{"formula": "C14H16N2O8Zn", "sg": "P-1", "case": "(010) surface, ending in O over 2 H, half a plane of H, O and CH, from the bulk band edges", "xc": "r²SCAN+rVV10", "surface electron affinity [eV]": 4.53}
{"formula": "ordered GaSe0.5S0.5", "case": "two-dimensional (2D) nanosheet", "xc": "DFT-r2SCAN", "electron affinity [eV]": 3.69}
{"formula": "(1-20) Nb2Li6O7 surface", "sg": "P-1", "case": "top layer Li, then Li4Nb2O7, from the bulk band edges", "xc": "DFT-HSE06", "surface electron affinity [eV]": 1.73}
{"formula": "(100) SrGe2B2O8 surface", "sg": "Pnma", "case": "top layer O (out of 3 O), then 2 B, 2 O (out of 3 O) and 2 O, from the bulk band edges", "xc": "DFT-HSE06", "surface electron affinity [eV]": 2.06}
{"formula": "(010) Al2InSb3 surface", "sg": "Cc", "case": "top layer InAlSb2, then Al2Sb2, from the bulk band edges", "xc": "r²SCAN+rVV10", "surface electron affinity [eV]": 3.62}
{"formula": "(011) BaF4 surface", "sg": "P2_1/m", "case": "top layer half a plane of F, then half a plane of F and F, from the bulk band edges", "xc": "DFT-HSE06", "surface electron affinity [eV]": 6.33}
{"formula": "(01-12) NaMnC3N3 surface", "sg": "R-3", "case": "top layer N, then NaC, from the bulk band edges", "xc": "DFT-r2SCAN", "surface electron affinity [eV]": 5.01}
{"formula": "(110) GaMg2SbN4 surface", "sg": "Pmn2_1", "case": "top layer GaN, then MgN, from the bulk band edges", "xc": "DFT-r2SCAN", "surface electron affinity [eV]": 3.51}
{"formula": "Cs6Cr2O7", "sg": "P21/c", "case": "(10-2) surface, ending in CsO over Cs, from the bulk band edges", "xc": "DFT-HSE06", "remark": "The ionisation energy lies outside the usual range, so it may be wrong", "surface electron affinity [eV]": -1.14}
{"formula": "(110) Cu2Ca4BaN4 surface", "sg": "P4/ncc", "case": "top layer half a plane of Ba, then CuN2, from the bulk band edges", "xc": "DFT-HSE06", "surface electron affinity [eV]": 1.29}
{"formula": "SrTiN2", "case": "(100) film, about 10 Å thick", "xc": "DFT-PBEsol", "electron affinity [eV]": 2.23}
{"formula": "(100) SrGeO3 surface", "sg": "Pm-3m", "case": "top layer half a plane of SrO, then GeO2, from the bulk band edges", "xc": "DFT-r2SCAN", "surface electron affinity [eV]": 4.25}
{"formula": "(001) scheelite-type MoBaO4 surface", "sg": "I4_1/a", "case": "top layer 2 O, then BaMo, from the bulk band edges", "xc": "DFT-r2SCAN", "surface electron affinity [eV]": 2.78}
{"formula": "(110) ordered In0.5Ga0.5As0.5Sb0.5 surface", "sg": "P222_1", "case": "13.0 Å thick", "xc": "DFT-HSE06", "surface electron affinity [eV]": 3.90}
{"formula": "(010) Pb3S2Te surface", "sg": "C2/c", "case": "19.5 Å thick", "xc": "DFT-PBEsol", "surface electron affinity [eV]": 4.33}
{"formula": "(010) β-AlNaO2 surface", "case": "top layer O, then NaAl, from the bulk band edges", "xc": "DFT-r2SCAN", "surface electron affinity [eV]": 2.00}